DFT results

We ran BEEF-vdW on VCrRu2 (space group No. 123) and found that its unit cell volume is 54.31 Å³ and its number of formula units Z is 1.
We ran MACE-MPA-0 (machine-learned potential) on LaPb2TaO6 (space group No. 12) and found that its unit cell volume is 316.7 Å³ and its number of atoms in the cell is 20.
When Mg3Be2Zr2N6 (space group No. 166) is calculated with GGA-PBEsol, the unit cell volume (hexagonal axes) is 389.2 Å³ and the number of formula units Z is 3.
We ran GGA-PBEsol on FeNiB (space group Fmmm) and found that its unit cell volume (24 atoms) is 207.1 Å³.
When HfZrSi2O8 (space group No. 35) is calculated with GGA-PBE, the unit cell volume (24 atoms) is 250.4 Å³.
We ran r²SCAN on HgRhF6 (space group No. 148) and found that its unit cell volume (hexagonal axes) is 335.8 Å³, its number of atoms in the cell is 24 and its volume per atom is 13.99 Å³.
When WFe3 (space group Pm-3m) is calculated with MACE-MPA-0 (machine-learned potential), the unit cell volume (4 atoms) is 46.48 Å³ and the volume per atom is 11.62 Å³.
We ran r²SCAN on Ni13Ga3Ge6 (space group No. 152) and found that its unit cell volume is 790.7 Å³ and its number of formula units Z is 3.
When NaBaSrO6At (space group No. 216) is calculated with HSE, the unit cell volume (40 atoms) is 592.3 Å³.
When NaMnSe2 (space group No. 6) is calculated with r²SCAN, the unit cell volume is 200.6 Å³, the number of atoms in the cell is 8 and the volume per atom is 25.08 Å³.
When wurtzite boron phosphide is calculated with r2SCAN+rVV10, the unit cell volume (4 atoms) is 46.52 Å³.
When CuZn2GaS4 (space group I-4) is calculated with r²SCAN, the unit cell volume (16 atoms) is 305.0 Å³ and the volume per atom is 19.06 Å³.
We ran GGA-PBEsol on BeAg2GeSe4 (space group No. 121) and found that its unit cell volume is 359.5 Å³, its number of formula units Z is 2 and its volume per atom is 22.47 Å³.
We ran r2SCAN+rVV10 on SnGeO4 (space group No. 164) and found that its unit cell volume is 72.04 Å³, its number of atoms in the cell is 6 and its volume per atom is 12.01 Å³.
When Cs4LiSiO4 (space group No. 2) is calculated with GGA-PBE, the unit cell volume (Z = 2) is 818.4 Å³.
When In4NP2Sb (space group No. 115) is calculated with GGA-PBEsol, the unit cell volume (8 atoms) is 199.3 Å³.
We ran LAK on α-tin monosulfide and found that its unit cell volume (Z = 4) is 230.0 Å³.
When RuIn2 (space group No. 123) is calculated with GGA-PBEsol, the unit cell volume (3 atoms) is 62.33 Å³ and the volume per atom is 20.78 Å³.
When Ta8Pb (space group No. 139) is calculated with MS-B86bl, the unit cell volume is 332.4 Å³ and the number of atoms in the cell is 18.
We ran r²SCAN on Hf3Nb2Sb3 (space group No. 12) and found that its unit cell volume is 655.0 Å³ and its number of formula units Z is 4.
We ran PBE+D3(BJ) on ZrSSe (space group No. 186) and found that its unit cell volume is 137.7 Å³, its number of atoms in the cell is 6 and its volume per atom is 22.95 Å³.
We ran r²SCAN on Cu3WO6 (space group Pa-3) and found that its unit cell volume is 934.4 Å³ and its number of atoms in the cell is 80.
We ran r²SCAN on Ca3ZnIn3 (space group No. 12) and found that its unit cell volume is 783.4 Å³ and its number of atoms in the cell is 28.
We ran rev-vdW-DF2 on NbReS4 (space group No. 187) and found that its unit cell volume is 110.2 Å³ and its number of atoms in the cell is 6.
We ran DFT-LDA on PdS6Br2 (space group No. 2) and found that its unit cell volume (9 atoms) is 190.0 Å³ and its volume per atom is 21.11 Å³.
When Ba4PdCuZn2 (space group No. 187) is calculated with HSE06+D3(BJ), the unit cell volume is 283.4 Å³, the number of atoms in the cell is 8 and the volume per atom is 35.43 Å³.
When rock-salt yttrium arsenide (space group No. 225) is calculated with HSE, the unit cell volume is 196.2 Å³ and the number of formula units Z is 4.
When BaCa3O4 (space group No. 221) is calculated with r²SCAN, the unit cell volume is 128.6 Å³ and the number of formula units Z is 1.
We ran PET-OMAD-S (machine-learned potential) on Sc2AlP3 (space group No. 21) and found that its unit cell volume is 569.0 Å³, its number of atoms in the cell is 24 and its volume per atom is 23.71 Å³.
When KPtO6I (space group P312) is calculated with r2SCAN+D3(BJ)-ATM, the unit cell volume is 138.2 Å³, the number of formula units Z is 1 and the volume per atom is 15.35 Å³.
When Mg2Rh4AlSi (space group P4/mmm) is calculated with r²SCAN, the unit cell volume is 107.5 Å³ and the number of formula units Z is 1.
When TiPd4 (space group I4/m) is calculated with r2SCAN+SOC, the unit cell volume (Z = 2) is 149.1 Å³ and the volume per atom is 14.91 Å³.